DFT results

Within DFT-r2SCAN, L21 Ni2NbGa is found to have a volume of 13 Å³/atom. Within HSE06 + spin-orbit coupling, SrGe3S4 [Pm] is found to have a undoped conductivity over relaxation time (best conducting, 600 K) of 0.00010 ×10¹⁸ per Ω m s, a undoped conductivity over relaxation time (best conducting, 900 K) of 0.0084 ×10¹⁸ per Ω m s, a undoped conductivity over relaxation time (second, 600 K) of 7.4e-05 ×10¹⁸ per Ω m s, a undoped conductivity over relaxation time (second, 900 K) of 0.0058 ×10¹⁸ per Ω m s, a undoped conductivity over relaxation time (third, 600 K) of 8.6e-06 ×10¹⁸ per Ω m s and a undoped conductivity over relaxation time (third, 900 K) of 0.00061 ×10¹⁸ per Ω m s. Within r²SCAN + spin-orbit coupling, free carriers (electrons) in In2GeS4 [C2/m] (remark: The undoped crystal's own electrons and holes change the coefficient by 10 μV/K or more up to 10¹⁹ per cm³ at 900 K, and the second set's often at heavier doping and lower temperature too. Those values hang on the gap, and on giving electrons and holes the same relaxation time. r2SCAN usually makes a gap too narrow. HSE06 gives these bands a gap of 1.15 eV) is found to have a Seebeck coefficient at 600 K (doping 1e+18 per cm³) of -559 μV/K, a Seebeck coefficient at 600 K (doping 1e+19 per cm³) of -366 μV/K, a Seebeck coefficient at 600 K (doping 1e+20 per cm³) of -190 μV/K and a Seebeck coefficient at 600 K (doping 1e+21 per cm³) of -61 μV/K. Ca3ZrNb2N6 [C2/m] was studied in DFT-r2SCAN, where its shear modulus equals 143 GPa, its Young's modulus equals 344 GPa, its Poisson ratio equals 0.21, its density equals 5.35 g/cm³, its hydrostatic bulk modulus equals 195 GPa and its universal anisotropy index equals 0.06. K3Mn2I8 [R-3m] was studied in r²SCAN+U+rVV10, where its states at the Fermi level per eV per atom of its element (Mn 3d) equals 0.30 and its states at the Fermi level per eV per atom of its element (I 5p) equals 0.77. Hf2Rh6C [Fm-3m] was studied in DFT-r2SCAN, where its electron-phonon coupling constant λ equals 0.287 and its electrons' mean free path at 300 K equals 6.038 nm. Ba9SrTi10O30 [P4] was studied in PBE+D3, where its lattice constant a equals 8.871 Å and its lattice constant c equals 8.151 Å. CaSnB [P-6m2] was studied in DFT-r2SCAN, where its volume equals 20 Å³/atom. Y2Mg3Ag [Pmm2] was studied in DFT-r2SCAN, where its magnetic moment equals 0.1 μB/atom. The Al 2p core level of Bi2Al4O9 [Pbam] (reference: aluminium, in space group 225) was studied in DFT-r2SCAN, where its binding energy from the valence band top equals 71.83 eV, its binding energy shift equals -0.87 eV, its initial state part of the shift equals -3.17 eV and its screening part of the shift equals 2.30 eV. Within r²SCAN+rVV10, skippenite (Bi2TeSe2) [R-3m] (at a temperature of 300 K) is found to have a median speed (heat carriers along the best direction) of 1.1 km/s and a median lifetime (heat carriers along the best direction) of 14 ps. Within r²SCAN + spin-orbit coupling, free carriers (electrons) in Mg2CdZn2Te5 [I-4m2] is found to have a highest power factor over relaxation time (300 K) of 2.4 ×10¹⁰ W/(m K² s), a highest power factor over relaxation time (600 K) of 10 ×10¹⁰ W/(m K² s) and a highest power factor over relaxation time (900 K) of 23 ×10¹⁰ W/(m K² s). Ho5In3 [I4/mcm] was studied in DFT-r2SCAN, where its interband ε2 (3 eV) equals 11 and its interband ε2 (5 eV) equals 6.7. FrKNaBi [P-3m1] was studied in r²SCAN+rVV10, where its electron effective mass equals 0.10 m_e. Within DFT-r2SCAN, Rh2VAl [I4/mmm] is found to have a states at the Fermi level per eV per atom of its element (Rh 4d) of 0.31, a states at the Fermi level per eV per atom of its element (V 3d) of 0.89 and a states at the Fermi level per eV per atom of its element (Al 3p) of 0.18. Within DFT-r2SCAN, barium magnesium disilicate [P-421m] (at a temperature of 300 K) is found to have a cubic forces at classical thermal displacements percent of harmonic of 14, a four phonon percent of heat carrying phonons scattering of 5 and a tunnelling percent of conductivity of 11. Cs3Ag2HgCl9 [P-3m1] was studied in r²SCAN+rVV10, where its interband ε2 (0.5 eV) equals 20, its interband ε2 (0.75 eV) equals 6.8, its interband ε2 (1 eV) equals 2.2, its interband ε2 (1.25 eV) equals 0.90, its interband ε2 (1.5 eV) equals 1.4 and its interband ε2 (2 eV) equals 0.76. Within DFT-r2SCAN, Ta2V3Co [R-3m] is found to have a resistivity times mean free path along worst axis of 13.4 ×10⁻¹⁶ Ω m² and a spin polarisation of current of -3 %. C12H30N8O6Pt [P-1] was studied in r²SCAN+rVV10, where its mean Bader basin volume (Pt) equals 22.4 Å³, its mean Bader basin volume (C) equals 8.5 Å³, its mean Bader basin volume (O) equals 17.5 Å³, its mean Bader basin volume (N) equals 12.5 Å³ and its mean Bader basin volume (H) equals 4.3 Å³. K3Lu(PO4)2 [P21/m] was studied in DFT-r2SCAN, where its field gradient Vzz (Lu) equals -17.3 ×10²¹ V/m², its field gradient's asymmetry (Lu) equals 0.78, its quadrupole coupling size (Lu) equals 1460 MHz and its highest NQR line (Lu) equals 292 MHz. potassium metaborate [R-3c] was studied in DFT-r2SCAN, where its mean Bader basin volume (K) equals 19.0 Å³, its mean Bader basin volume (B) equals 1.8 Å³ and its mean Bader basin volume (O) equals 18.0 Å³. A C atom occupying an O lattice site (CO) in InSiO3 [P-31m] was studied in r²SCAN with HSE06 band edges, where its transition level above valence band (-1/-2) equals 3.32 eV and its transition level below conduction band (-1/-2) equals 1.03 eV. LiRuPdSb [P4/nmm] was studied in DFT-r2SCAN, where its volume equals 15 Å³/atom. Within DFT-r2SCAN, RhIrIn2 [Fm-3m] is found to have a unscreened plasma energy of free electrons of 4.92 eV, a lowest plasmon of 12.82 eV, a sunlight absorbed by an opaque piece of 46 %, a daylight through a 10 nm film of 30 % and a mean interband ε2 from 800 to 2500 nm of 22.